First-principles data

r²SCAN run on BaPt₂Sb₂ in C2/m finished: nearest neighbours (Pt–Sb) = 2.71 Å, nearest neighbours (Ba–Pt) = 3.37 Å
r²SCAN run on distrontium stannate (Sr₂SnO₄) in P4₂/ncm, (001) face, top layer 2 O, then 2 Sr, from the bulk band edges finished: surface ionization energy = 4.61 eV
r²SCAN run on Cs₂Ga₂O(BO₃)₂ in P2₁/c finished: electron mass (at 15° from a) = 0.45 m_e, electron mass (along b) = 0.48 m_e, electron mass (at 15° from the normal to the ab plane) = 0.50 m_e
HSEsol run on HgPb₃S₃Se in Pmmm finished: volume = 24.9 Å³ per atom
r²SCAN run on Sc₆SeO₁₂ in R3̄ finished: highest phonon frequency = 747 cm-1, highest longitudinal phonon frequency at gamma = 747 cm-1, mean phonon frequency = 393 cm-1, Debye temperature of the mean phonon frequency = 754 K, widest phonon gap = 0 cm-1, zero point energy = 73.1 meV/atom
r²SCAN run on RbRa₂IO₆ in R3̄ finished: electron density of states mass = 0.46 m_e, effective density of conduction states at 300 K = 7.8e+18 per cm³, distance to the next conduction band = 2.46 eV, hole mass = 3.7 m_e, hole density of states mass = 7.5 m_e, effective density of valence states at 300 K = 5.1e+20 per cm³
MACE-MPA-0 (machine-learned potential) run on NbW3Si8 in Pmmm (remark: without LO-TO splitting) finished: highest zone-center phonon = 405 cm⁻¹
r²SCAN run on HfAg4Zn5 in P4/mmm finished: bulk modulus = 109 GPa
r2SCAN+rVV10 run on ZrSiSe(001) deposited on Cu₃Al(001) finished: work of separation = 0.844 J/m², shortest distance across = 2.45 Å, contact potential = 0.140 eV
r2SCAN+D3(BJ) run on C26H17F2NO4 in P-1, at 4 GPa finished: lowest optical phonon at the zone centre (negative if imaginary) = 43.19 cm⁻¹
PBEsol run on Ca₃Cd₂As₄ in C2/m, using the Ca₃Cd₂P₄ cell parameters finished: lowest optical phonon at the zone centre (negative if imaginary) = 67.44 cm⁻¹
r²SCAN run on CuGa₅O₈ in F4̄3m finished: mean Bader basin volume (Cu) = 12.5 Å³, mean Bader basin volume (Ga) = 7.5 Å³, mean Bader basin volume (O) = 11.8 Å³
r2SCAN+rVV10 with HSE06 band edges run on kesterite-type Cu₂ZnGeTe₄, zinc-on-germanium antisite defect, growth conditions most conducive to defect formation (remark: further charges may be stable) finished: formation energy with Fermi level at valence band top (charge 0) = 1.02 eV, formation energy with Fermi level at valence band top (charge -1) = 1.08 eV, formation energy with Fermi level at valence band top (charge -2) = 1.34 eV
r2SCAN+rVV10 run on CsSnTaS₅ in P1̄ finished: field gradient Vzz (Cs) = 5.27 ×10²¹ V/m², field gradient's asymmetry (Cs) = 0.40, quadrupole coupling size (Cs) = 0.437 MHz, highest NQR line (Cs) = 0.092 MHz, field gradient Vzz (Sn) = 11.5 ×10²¹ V/m², field gradient's asymmetry (Sn) = 0.23
HSE06 with spin–orbit coupling run on Ga₃AsS₃ in Cm, electrons finished: Seebeck coefficient at 600 K (doping 1e+18 per cm³) = -413 μV/K, Seebeck coefficient at 600 K (doping 1e+19 per cm³) = -232 μV/K, Seebeck coefficient at 600 K (doping 1e+20 per cm³) = -114 μV/K
r2SCAN+rVV10 run on orthorhombic GeS2 in Fdd2, at 600 K finished: median free path (heat carriers) = 4.7 nm, median speed (heat carriers) = 1.6 km/s, median lifetime (heat carriers) = 2.7 ps
r2SCAN+rVV10 run on Rb2KSbS4 in I-42m finished: mean Bader basin volume (Rb) = 27.6 Å³, mean Bader basin volume (K) = 22.1 Å³, mean Bader basin volume (Sb) = 19.1 Å³, mean Bader basin volume (S) = 36.5 Å³
r²SCAN run on Y₂Sc₄SiS₅ in C2/m finished: density = 3.87 g/cm³, energy above competing phases = 26 meV/atom, cohesive energy = 5.60 eV/atom, states at Fermi level = 0.43 per eV per atom
r2SCAN, for the best-conducting or the mean polarisation run on Li₃BC₂ in C2/m finished: energy of the lowest plasmon for the best-conducting or the mean polarisation = 3.44 eV
B3LYP run on ordered Ba₀.₃₇₅Sr₀.₆₂₅TiO₃ in P4/mmm, +3% (110) biaxial strain finished: calculated band gap = 3.48 eV
r²SCAN run on MgZnAl in P-62m (remark: metallic, and in good metals electrons carry most of the heat) finished: electronic thermal conductivity by Wiedemann Franz at 300 K = 90 W/(m K), bulk over shear modulus = 2.22, longitudinal sound speed = 5.44 km/s, transverse sound speed = 2.88 km/s, mean sound speed = 3.22 km/s, Debye temperature = 369 K, minimum lattice thermal conductivity = 0.92 W/(m K)
WC run on cubic monocalcium silicate perovskite finished: calculated band gap = 3.87 eV
r²SCAN run on Mo4V2C3 in P31m finished: volume = 11.9 Å³ per atom
HSE06 run on Y2Ru2O7 in Fd-3m, (110) surface, ending in half a plane of YRu over 2 O, from the bulk band edges finished: surface ionization energy = 5.32 eV